Calculated properties

Pd7Cd (Fm-3m) by WC -> cell volume V 484.0 Å³, number of atoms in the cell 32
Rb2SO2F4 (I4/mmm, tetragonal) by CAM-B3LYP -> cell volume V 302.5 Å³, number of atoms in the cell 18, volume per atom 16.80 Å³
fcc zirconium by EAM (force field) -> cell volume V (4 atoms) 93.07 Å³
RuPdP (P4/nmm, tetragonal) by r²SCAN+rVV10 -> cell volume V (6 atoms) 87.39 Å³
CoPdNi2Ge4 (Pm) by DFT-PBEsol -> cell volume V (Z = 1) 109.6 Å³
MgCdZn2S4 (I-4, tetragonal) by DFT-r2SCAN -> cell volume V 346.7 Å³, number of formula units Z 2
BaSeS (P21/m, monoclinic) by r²SCAN+D3(BJ) -> cell volume V (6 atoms) 181.1 Å³
Ca3SnSe4 (Pmmm, orthorhombic) by MACE-MPA-0 (machine-learned potential) -> cell volume V (Z = 1) 217.2 Å³